| Crystal | Space group | Theory | Remark | Net magnetic moment [μB/formula unit] |
|---|---|---|---|---|
| LiAg4F7 | P1 | r²SCAN | - | 0.00 |
| L21 Ni2HfGa | - | RPBE | - | 0.00 |
| RhPd3 | I4/mmm | vdW-DF2 | - | 2.27 |
| CeInSb2 | C2221 | r2SCAN+rVV10 | the magnetic order is undecided | 0.94 |
| Na2MgCrF7 | Imma | r²SCAN | - | 3.00 |
| Ag2CuReO4Te | P212121 | r²SCAN | - | 0.00 |
| Co4Pt5Zn | P4/mmm | HSE | doubtful: the cells may be in different spin or electronic states, so their differences needn't come from the stated change; another spin order may be lower | 10.16 |
| BaCoO2 | Cmme | GGA-PBEsol | - | 0.00 |
| ZrNbGa6 | P4/mmm | GGA-PBEsol | - | 0.00 |
| CuBe2GaTe4 | I-4 | HSE06+D3 | - | 0.00 |
| ZnBe15Te8S8 | C2 | r2SCANh | - | 0.00 |
| RbBr3 | P6222 | r²SCAN | - | 0.00 |